With r2SCAN meta-GGA, we obtain for Ni2AgCuIn8 in P422, #89 an electronic density of states near the Fermi level (within about 0.4 eV) of 0.424 states/eV per atom.

Calculations on YFe2Al2 in I4/mmm, #139 (ferromagnetic (110) planes stacked antiferromagnetically) with r²SCAN-L yield an electronic density of states near the Fermi level (within about 0.4 eV) of 0.881 states/eV per atom and a maximum local spin moment of 1.384 μB.